Q: What does r2SCAN give for Ni9Si2As [P4/mmm]?
A: The cell volume is 127.8 Å³ and the number of atoms in the cell is 12.

Task: estimate the PET-OMat-S (machine-learned potential) result for MnFe3Pd4 [I4/mmm].
Answer: cell volume (Z = 2) 225.5 Å³ and volume per atom 14.10 Å³

Q: What does r2SCAN+rVV10 give for NaCa2YO4 [Pmmm]?
A: The volume of the conventional unit cell is 108.6 Å³ and the number of formula units Z is 1.

Task: estimate the r2SCAN result for BaHfV2O8 [C2/m].
Answer: unit cell volume 392.2 Å³, number of atoms in the cell 24 and volume per atom 16.34 Å³

Task: estimate the PBEsol result for TaWMoCo5 [Amm2].
Answer: cell volume V 194.8 Å³ and number of formula units Z 2

Q: What does PET-OMat-S (machine-learned potential) give for CdGa2S2Se2 [P1]?
A: The conventional cell volume is 177.6 Å³, the number of atoms in the cell is 7 and the volume per atom is 25.37 Å³.

Q: What does r2SCAN+D4 give for hexagonal LaBr3 [P63/m]?
A: The unit-cell volume is 250.6 Å³, the number of atoms in the cell is 8 and the volume per atom is 31.33 Å³.

Task: estimate the LDA result for K2PdS2 [Immm].
Answer: unit cell volume 223.2 Å³ and number of atoms in the cell 10

Task: estimate the PET-OMat-S (machine-learned potential) result for PtAl2 [I4/mmm].
Answer: cell volume 91.90 Å³ and number of atoms in the cell 6

Q: What does PBEsol give for Ba2SrAu3In9 [Fmm2]?
A: The unit cell volume is 1597 Å³, the number of atoms in the cell is 60 and the volume per atom is 26.61 Å³.

Task: estimate the r2SCAN result for Ba2TiSiP4 [I-42d].
Answer: cell volume 1194 Å³ and number of formula units Z 4

Q: What does r2SCAN give for Ti5Mn7 [P-3m1]?
A: The volume of the unit cell (12 atoms) is 172.1 Å³ and the volume per atom is 14.34 Å³.